formula, space group, system, functional, remark, result
AGS (AgGaS₂), Pna2₁, "gallium on the sulfur site (GaS), crystallographic site 4a located at 0.1, 0.14, 0.61", r²SCAN with HSE06 band edges, further charges may be stable, "ZPL (h⁺ capture at q = 0) 1.31 eV; structural relaxation energy after a defect of charge 0 captures a hole 0.30 eV; average vibrational quantum for hole capture by a center of charge 0 23 meV; lower bound on the electron–phonon coupling strength (Huang–Rhys S) for hole capture at defect charge 0 13.0; ΔEb (classical, nonradiative hole capture, q = 0) 0.84 eV; PL peak position for radiative hole capture by the 0 charge state 1.01 eV"
Al1 Mn2 W1, Fm3̄m, -, r2SCAN, -, atomic volume 14.3 Å3/atom
Ir1 O6 Sr1 Y1, P3̄1c, -, r2SCAN, -, d ln M/d ln V 0.01; bulk modulus B 71.5 GPa
Cs2AuH5, I4mm, -, PBEsol, doubtful, ε(0) 6.4
S3 Te2 Zn5, C2, -, Stillinger-Weber (force field), -, θD from the mean sound velocity 313.1 K
Cs1 Na3 O4 Pb1, P1̄, -, r2SCAN, -, conduction-band effective mass at 9° from [011] 0.53 m₀; electron effective mass perpendicular to that direction 0.50 m₀
Al3 B1 N1 P3, Cm, -, r²SCAN+D4, -, electron effective mass m* 0.24 m₀
Bi2 I2 S1 Se1, Pm, -, r²SCAN+rVV10, -, hole DOS mass mdh 3.1 m₀; effective density of states at the valence band edge at 300 K 1.4e+20 cm^-3; energy separation between the two highest valence bands 0.19 eV